DFT results

compound & symmetry & functional & remark & result \\
\hline
Co5Ta2Si2O14 & P-1 & r²SCAN+U+rVV10 & - & magnetic moment 0.00 μB per formula unit \\
CoTe3 & P21/c & r²SCAN+rVV10 & - & total magnetic moment 0.00 μB per formula unit \\
cubic Ni2ZnAl & Fm-3m & DFT-r2SCAN & - & net moment 0.00 μB per formula unit \\
NaLiCuF6 & P-31c & N12 & another spin order may be lower & net moment 1.00 μB/formula unit \\
triclinic BaZrNbSe5 & P-1 & DFT-r2SCAN & the magnetic order is undecided & magnetic moment 0.04 μB per formula unit \\
orthorhombic BaAgSeF & Cmme & DFT-r2SCAN & - & magnetic moment 0.00 μB/formula unit \\
tetragonal LaRh2Ge2 & I4/mmm & DFT-r2SCAN & - & net moment 0.00 μB per formula unit \\
hexagonal MnGa2SiO6 & P-6m2 & DFT (LDA) & another spin order may be lower & magnetic moment per formula unit 4.21 μB \\
triclinic Hf3Cl10 & P-1 & DFT-PBEsol & - & magnetic moment 0.00 μB per formula unit \\
orthorhombic K2VI3F & Immm & DFT (LDA) & another spin order may be lower & total spin moment 3.00 μB/formula unit \\
Ti2MnOs3 & P-3m1 & DFT-r2SCAN & - & magnetic moment 3.32 μB per formula unit \\
Hf3SnO & Cmcm & DFT-r2SCAN & - & total magnetic moment 0.00 μB/formula unit \\
LaMnAl6 & P4/mmm & DFT-HSE06 & another spin order may be lower & total spin moment 3.08 μB/formula unit \\
Rb6Ni5Mn6O23 & P1 & r²SCAN+U & - & magnetic moment 0.00 μB per formula unit \\
monoclinic KV(SO4)2 & C2/m & DFT-r2SCAN & the magnetic order is undecided & total magnetic moment 2.00 μB per formula unit \\
tetragonal LaRuMnSi2 & I-4m2 & HSE12s & - & net moment per formula unit 2.84 μB \\
orthorhombic Co4Ni & Immm & LDA (VWN) & - & net moment 6.92 μB per formula unit \\
AlZrTe & P4/nmm & DFT-r2SCAN & - & net moment 0.00 μB per formula unit \\
orthorhombic Ni4GaGe3 & Pmc21 & DFT-r2SCAN & - & net moment 0.00 μB/formula unit \\
orthorhombic Mg2CoSe3 & Imm2 & r²SCAN+rVV10 & - & total spin moment per formula unit 0.00 μB \\
CsNb3S6 & P-62m & r²SCAN+rVV10 & - & total magnetic moment 0.69 μB per formula unit \\
chalcopyrite CdGeP2 & I-42d & DFT-r2SCAN & - & net moment per formula unit 0.00 μB \\
hexagonal BaAgAs & P63/mmc & HSEsol & - & total magnetic moment per formula unit 0.00 μB \\
trigonal SrMnPuO6 & P-31c & DFT-r2SCAN & - & magnetic moment 5.00 μB per formula unit \\